Calculated properties

Within DFT-r2SCAN, tetragonal AgReO4 (space group I41/a) is found to have a unit cell volume (Z = 4) of 334.3 Å³.

monoclinic GaCl (space group C2/m) was studied in r2SCAN+D3(BJ), where its unit cell volume (8 atoms) equals 214.4 Å³.

Rb3Ag3Sb2 (space group R-3m) was studied in r2SCAN+SOC, where its unit cell volume (hexagonal axes, Z = 3) equals 814.6 Å³.

Within DFT-r2SCAN, chalcopyrite CuBS2 is found to have a unit cell volume (Z = 4) of 225.0 Å³.

tetragonal CoAl2 (space group P4/mmm) was studied in DFT-r2SCAN, where its unit cell volume (Z = 1) equals 43.86 Å³.

In4N2PAs (space group P3m1) was studied in DFT-r2SCAN, where its unit cell volume equals 167.5 Å³ and its number of atoms in the cell equals 8.

orthorhombic K4MgMoN4 (space group I222) was studied in DFT-PBEsol, where its unit cell volume (20 atoms) equals 365.4 Å³.

tetragonal NiTi17N18 (space group P4/mmm) was studied in DFT-r2SCAN, where its unit cell volume equals 340.2 Å³, its number of formula units Z equals 1 and its volume per atom equals 9.450 Å³.